TaTe4 (P4/mcc), +2.25% shear strain between [110] and [001]; PBEsol; min. optical phonon freq. at Γ (imag. as negative): 47.29 cm⁻¹
BaCd₃Te₄ (P4/mmm), constrained to the BaCa₃Te₄ lattice; TASK; DOS within ~0.2 eV of EF: 0.325 states/eV per atom
Ge₂PtSr (R3̄m); PBEsol (remark: without LO-TO splitting); highest-frequency Γ mode without LO–TO splitting: 191 cm⁻¹
AlSeSn (R3̄m); r2SCAN+rVV10; electric field gradient (EFG) Vzz at aluminum nuclei: -2.02 ×10²¹ V/m²; aluminum electric field gradient (EFG) asymmetry parameter: 0.00; absolute value of the nuclear quadrupole coupling constant of aluminum: 7.16 MHz; highest ν_NQR(Al): 2.15 MHz; electric field gradient (EFG) Vzz at tin nuclei: -3.10 ×10²¹ V/m²; tin electric field gradient (EFG) asymmetry parameter: 0.00
C₁₈H₁₀N₂SSe (Pmn2₁); r2SCAN+rVV10; hole effective mass along [001]: 1.8 m_0; a-axis hole mass mh,a: 11 m_0
ordered MoS₁.₅Te₀.₅, substitutional rhenium impurity at the molybdenum site (Re_Mo) (next to 4 S and 2 Te) in a sheet, 1 in every 12 substituted; rev-vdW-DF2 (remark: doubtful); vacuum work function: 4.8 eV
Sc5GeS5 (C2/m); r²SCAN; orbital-resolved DOS at EF for Sc 3d (eV⁻¹ per Sc atom): 0.38; orbital-resolved DOS at EF for Ge 4s (eV⁻¹ per Ge atom): 0.001; orbital-resolved DOS at EF for Ge 4p (eV⁻¹ per Ge atom): 0.083; orbital-resolved DOS at EF for S 3p (eV⁻¹ per S atom): 0.033
BiCdCl₆K (P312); PET-OMAD-S (machine-learned potential); C44: 5.52 GPa; νH: 0.339; longitudinal wave velocity of the polycrystalline aggregate: 2.477 km/s; aggregate shear-wave velocity VS: 1.223 km/s; Debye temperature from elastic constants: 130.2 K
PtS₂Se₂Zr (P3̄m1), substitutional arsenic impurity at the selenium site (As_Se), 1 in every 8 substituted; r2SCAN+D3(BJ); substitutional energy: 1.0 eV
AgHf₂NTi (P4/mmm); r²SCAN; ρ × λ (worst axis): 25.8 ×10⁻¹⁶ Ω m²
Mn₃Ni₂₀P₆ (Fm3̄m); r²SCAN; enthalpy of formation: -0.4 eV/atom
Cs₂Se₃Sn (C2/m), CB electrons; HSE06 + SOC; thermopower S with 1e+18 carriers/cm³ at 300 K: -459 uV/K; thermopower S with 1e+19 carriers/cm³ at 300 K: -275 uV/K; thermopower S with 1e+20 carriers/cm³ at 300 K: -144 uV/K; thermopower S with 1e+21 carriers/cm³ at 300 K: -61 uV/K